Simulation summary

Task: estimate the PBEsol result for TiTe in Pnma.
Answer: unit cell volume (8 atoms) 164.8 Å³